- aluminum arsenide, under uniaxial strain of +1.6% in the [001] direction, other dimensions fixed: GFN1-xTB (tight binding) lowest zone-centre optic mode frequency (negative when imaginary) 327.6 cm^-1